Simulation summary

crystal & space group & case & functional & remark & E$_f$(q = +2, E$_F$ = E$_{VBM}$) [eV] & E$_f$(q = +1, E$_F$ = E$_{VBM}$) [eV] & E$_f$(q = 0, E$_F$ = E$_{VBM}$) [eV] & E$_f$(q = -1, E$_F$ = E$_{VBM}$) [eV] & E$_f$(q = -2, E$_F$ = E$_{VBM}$) [eV] & E$_f$(q = -3, E$_F$ = E$_{VBM}$) [eV] \\
\hline
Ba$_2$B$_4$Se$_{13}$ & P2$_1$/c & V$_\text{B}$, site 4e at 0.48 0.73 0.4, in the growth that favours it most & r2SCAN with HSE06 band edges & further charges may be stable & 1.50 & 0.78 & 1.47 & 2.53 & 4.25 & 6.54 \\